Computed values

compound & space group & case & functional & remark & result \\
\hline
ordered SrMg$_{1.5}$Zn$_{0.5}$ & R$\bar{3}$m & - & r²SCAN & - & first-neighbor distance r(Mg–Mg) 3.13 angstrom; minimum Mg–Zn interatomic distance 3.13 angstrom; minimum Sr–Mg interatomic distance 3.65 angstrom \\
Al2GeS4 & Cccm & - & r²SCAN & - & non-SOC r2SCAN band gap 2.40 eV \\
SrCoAgGe & P4/nmm & - & r²SCAN & - & volume per atom 21.8 Å³ per atom \\
CaPdZn2Ge & C2 & Au substituting for Zn (5-fold site), 1 in 10 & GGA-PBEsol & doubtful: it relaxed to a cell whose proportions differ from the given one's by over 8% & mean density of states in a window of roughly ±0.4 eV centred on E$_{F}$ 0.464 states/eV per atom \\
MoRu$_{2}$ & C2/c & - & HSE06 & - & calculated electronic band gap 0.00 eV \\
MgBe2S3 & Cc & - & r²SCAN & - & elastic tensor component C$_{46}$ -13.5 GPa \\
Cs$_{3}$Ag$_{3}$As$_{2}$ & R$\bar{3}$m & - & r²SCAN & - & lowest Γ-point phonon frequency excluding acoustic modes (imaginary reported as negative) 38.70 cm⁻¹; mean electronic dielectric constant ε$_{∞}$ 6.319; directionally averaged long-wavelength refractive index 2.514 \\
Co2P-type MnFeP & - & - & r²SCAN+SOC & - & orbital magnetic moment of iron with spins along c 0.021 Bohr magnetons \\
Mg$_{4}$PdZn$_{2}$ & - & thin film exposing the (0001) face, about 7 Å thick (on the ordered crystal's own axes), with Li for the outermost Mg & BEEF-vdW & - & E$_{vac}$ − E$_{F}$ 3.31 eV \\
BiSb$_{3}$Te$_{6}$ & R$\bar{3}$m & V$_\text{Te}^{0}$, site 18h at 0.16 0.84 0.12, Te-rich & r²SCAN+rVV10 & - & formation energy 1.61 eV \\
Ca$_{2}$RhC$_{2}$ & P$\bar{3}$m1 & - & r²SCAN & - & E$_{form}$ -0.36 eV per atom \\
SrRh$_{2}$B$_{2}$ & I4/mmm & - & r²SCAN & - & shear modulus G 65.2 GPa; Young's modulus 161 GPa; ν 0.23; mass density 6.53 g/cc; hydrostatic bulk modulus 90.0 GPa; elastic anisotropy index Aᵁ 2.1 \\
Bi2Sn2Te2Se3 & P-3m1 & - & HSE06 with spin-orbit coupling & - & HSE06+SOC band gap 0.19 eV; E$_{inv}$ (HSE06, negative for inverted bands) -0.41 eV; HSE06 topologically non-trivial gap 0.19 eV \\
WAlSe4 & Cmmm & - & SevenNet-l3i5 (machine-learned potential) & - & E$_{form}$ -0.31 eV per atom \\
C15 TaV2 & Fd-3m & Cd substituting for Ta, 1 in 8 & r²SCAN & - & mean density of states in a window of roughly ±0.4 eV centred on E$_{F}$ 0.938 states/eV per atom \\
Ba3GaGe3 & Imm2 & - & r²SCAN & - & shear modulus G 24.3 GPa; Young's modulus 59.8 GPa; ν 0.23; mass density 5.39 g/cc; hydrostatic bulk modulus 36.7 GPa; elastic anisotropy index Aᵁ 0.58 \\
Rb2Zn3O4 & C2/c & - & r²SCAN & - & mass density 5.15 g/cc; decomposition energy (negative if stable) -28 meV atom⁻¹; E$_{coh}$ per atom 3.48 eV per atom \\
Y$_{3}$Hg$_{2}$Ga & P4/mmm & - & GGA-PBEsol & - & lowest Γ-point phonon frequency excluding acoustic modes (imaginary reported as negative) 50.29 cm⁻¹ \\
BaMn(CO$_{3}$)F$_{2}$ & P6$_{3}$/m & - & r²SCAN+U and HSE06 & - & ε(0) 12.3 \\
C$_{18}$H$_{16}$O$_{5}$S & P$\bar{1}$ & - & r²SCAN+rVV10 & - & formation energy relative to the convex hull 203 meV atom⁻¹; E$_{coh}$ per atom 5.08 eV per atom; mass density 1.54 g/cc \\
SiH$_{2}$ClF & Cmc2$_{1}$ & - & r²SCAN+rVV10 shifted to the HSE06 gap & - & direct absorption edge (α = 1 μm⁻¹) 7.23 eV; calculated absorption onset energy minus bandgap 0.52 eV; direct absorption edge (α = 10 μm⁻¹) 8.07 eV; direct absorption coefficient at 589 nm 0.00 per μm; ideal solar cell efficiency for a 0.5 μm thick absorber with direct absorption only 0.0 % \\
MoS$_{2}$ & P6$_{3}$/mmc & diffusion of the Cl$_\text{S}$-V$_\text{S}$ complex, bulk 2H, 1+ charge state & r²SCAN & In r2SCAN, at the highest saddle, a mostly empty level lies below the host's valence edge, so the defect may not quite hold this charge there & migration barrier in the (0 0 1) plane 2.83 eV; highest saddle-point energy for solute jumps 2.83 eV; upper bound on the 3D migration barrier 4.84 eV \\
Y2RhB10 & Pbam & - & r²SCAN & - & EFG V$_{zz}$ (Y) 2.66 ×10²¹ V/m²; asymmetry parameter η of the Y EFG tensor 0.17; EFG V$_{zz}$ (Rh) -1.08 ×10²¹ V/m²; asymmetry parameter η of the Rh EFG tensor 0.75 \\
alpha-quartz SiO2 & P3221 & Mg on Si's site next to interstitial Na & HSE06 & the host may rearrange around Mg_Si–Na_i(+1); the host may rearrange around Mg_Si(0) & E$_{bind}$ for (Mg$_\text{Si}$–Na$_\text{i}$)$^{+}$ from Mg$_\text{Si}^{0}$ + Na$_\text{i}^{+}$ (positive means attraction) 1.23 eV \\
ScPt$_{4}$In$_{3}$ & I4/mmm & - & r²SCAN & - & volume per atom 17.6 Å³ per atom \\
Ta$_{5}$Mo$_{4}$Mn & P4/mmm & - & r²SCAN & - & elastic tensor component C$_{11}$ 414 GPa; elastic tensor component C$_{12}$ 158 GPa; elastic tensor component C$_{13}$ 157 GPa; elastic tensor component C$_{33}$ 411 GPa; elastic tensor component C$_{44}$ 68.6 GPa; elastic tensor component C$_{66}$ 72.9 GPa \\
Ti2AlSi3 & Amm2 & - & r²SCAN+rVV10 & - & volume per atom 14.4 Å³ per atom \\
RbAg$_{3}$Ca$_{4}$F$_{12}$ & Im$\bar{3}$ & - & HSE06 & - & calculated electronic band gap 4.40 eV \\
SrAc2S4 & I-42d & - & r²SCAN+SOC & - & spin splitting of the valence band 0.00 meV; spin-splitting energy ΔE (CB) 0.00 meV \\
Sr$_{3}$Sc$_{2}$O$_{6}$ & I4/mmm & - & SevenNet-l3i5 (machine-learned potential) & - & lowest Γ-point phonon frequency excluding acoustic modes (imaginary reported as negative) 57.83 cm⁻¹ \\
GaAs0.125P0.875/Al0.0625Ga0.9375P on GaP(001) & - & - & HSE06+SOC & - & conduction band offset ΔE$_{c}$ (positive if lower in GaAs$_{0.125}$P$_{0.875}$) -0.020 eV; valence band offset ΔE$_{v}$ (positive if lower in Al$_{0.0625}$Ga$_{0.9375}$P) 0.150 eV; calculated bandgap of GaAs$_{0.125}$P$_{0.875}$ 2.095 eV; calculated bandgap of Al$_{0.0625}$Ga$_{0.9375}$P 2.225 eV \\
LiC$_{5}$H$_{3}$O$_{2}$N$_{4}$·2H$_{2}$O & P1 & holes in the valence band & r²SCAN+SOC & The holes are so heavy that they may hop rather than move in bands, which the calculation assumes & absolute Seebeck coefficient S(T = 900 K) at doping level N = 1e+18 cm⁻³ 790 uV/K; absolute Seebeck coefficient S(T = 900 K) at doping level N = 1e+19 cm⁻³ 591 uV/K; absolute Seebeck coefficient S(T = 900 K) at doping level N = 1e+20 cm⁻³ 392 uV/K; absolute Seebeck coefficient S(T = 900 K) at doping level N = 1e+21 cm⁻³ 188 uV/K \\